Simulation summary

Zn2NiO4 in P4122, temperature: 300 by HSE06 -> lattice thermal conductivity along c at 300 K by the Boltzmann equation in HSE06 15.99 W/(m K)
NbO2I in Pnma, temperature: 300 by HSE06+D3 -> lattice thermal conductivity along c at 300 K by the Boltzmann equation in HSE06 11.99 W/(m K)